Computed values

formula, symmetry, theory, result
wurtzite HgS, P63mc, Stillinger-Weber (force field), cell volume 100.5 Å³; number of atoms in the cell 4
MnPd2Ni, Pmm2, PET-OMat-S (machine-learned potential), cell volume 55.72 Å³; number of formula units Z 1; volume per atom 13.93 Å³
Sr₂Rh₅InB₂, P4/mbm, r²SCAN, cell volume (Z = 2) 311.0 Å³
Li₂PbZrSe₄, Pmm2, GGA-PBEsol, cell volume (8 atoms) 183.2 Å³
KNaGa2Si2, P4mm, GGA-PBEsol, cell volume 137.4 Å³; number of atoms in the cell 6
Ca₂PF, Pmmn, rVV10, cell volume 170.4 Å³; number of atoms in the cell 8
Co₂Mn₅VO₁₂, C2/m, PBE+U, cell volume 406.8 Å³; number of formula units Z 2
cubic SrVO₃, -, r2SCAN+rVV10, cell volume (Z = 1) 56.20 Å³
HfWGa₄, F-43m, HSE06, cell volume (24 atoms) 377.3 Å³
Ba₇PbW₁₆O₄₈, C2/m, r2SCAN+U, cell volume (144 atoms) 2233 Å³; volume per atom 15.51 Å³
KClO3, P63mc, GGA-PBE, cell volume (Z = 2) 235.6 Å³
ordered BaGa₁.₅Al₂.₅, Ibam, r²SCAN, cell volume (40 atoms) 913.6 Å³